| Formula | Theory | Formation enthalpy [eV/atom] |
|---|---|---|
| half-Heusler AuMgSn | r²SCAN+rVV10 | -0.47 |